SevenNet-l3i5 (machine-learned potential) predicts that ZrWO4 (space group Pc) has a unit cell volume of 143.5 Å³ and a number of atoms in the cell of 12.